Computed values

## NbNiO4 [P2/c]
DFT-r2SCAN results
unit-cell volume (12 atoms): 123.3 Å³

## SnSiO4 [P-421m]
DFT-PBEsol results
volume of the unit cell: 118.7 Å³
number of formula units Z: 2